DFT results

r2SCAN meta-GGA run on Mg7Ti9N16 (space group R-3m, no. 166) finished: volume of the conventional unit cell (hexagonal axes) = 930.2 Å³, number of atoms in the cell = 96
WC run on Fe (space group Fm-3m, no. 225) (remark: doubtful) finished: volume of the unit cell = 40.21 Å³, number of atoms in the cell = 4
r²SCAN+D4 run on SbHCl2 (space group P21/m, no. 11) finished: unit cell volume (8 atoms) = 205.4 Å³
PBE+D3(BJ) run on Mo3SnTe8 (space group Pm) finished: unit cell volume = 304.0 Å³, number of formula units Z = 1